When Bi4NiCoO8 [P-1, #2] is calculated with r²SCAN+U (remark: the magnetic order is undecided), the total magnetic moment per formula unit is 0.00 μB.

When MnSnN2 [I-42d, #122] is calculated with LAK (remark: not the ground state), the total magnetic moment per formula unit is 5.00 μB.

When Ca3Pd4Si4 [Immm, #71] is calculated with r²SCAN, the total magnetic moment per formula unit is 0.00 μB.

We ran r²SCAN+rVV10 on TlAgTcBr6 [P312, #149] and found that its total magnetic moment per formula unit is 0.00 μB.

We ran RPBE on corundum vanadium sesquioxide [R-3c, #167] (remark: other calculations of this phase find no net moment) and found that its total magnetic moment per formula unit is 2.23 μB.

We ran r²SCAN on Cu2GeMoO6 [Ima2, #46] and found that its total magnetic moment per formula unit is 0.00 μB.

When Gd4BiSbC4 [P4/mmm, #123] is calculated with HSE (remark: another spin order may be lower), the total magnetic moment per formula unit is 28.03 μB.

When Sc2Co3Si5 [C2/c, #15] is calculated with r²SCAN, the total magnetic moment per formula unit is 0.00 μB.

When MnVPAs [P3m1, #156] is calculated with WC (remark: another spin order may be lower), the total magnetic moment per formula unit is 1.57 μB.

When L10 FeNi [P4/mmm, #123] is calculated with PBE+rVV10L, the total magnetic moment per formula unit is 3.21 μB.

We ran r²SCAN+rVV10 on two-layer pseudowollastonite (calcium metasilicate) and found that its total magnetic moment per formula unit is 0.00 μB.

We ran HISS on spinel nickel germanate (remark: other calculations of this phase find no net moment) and found that its total magnetic moment per formula unit is 4.00 μB.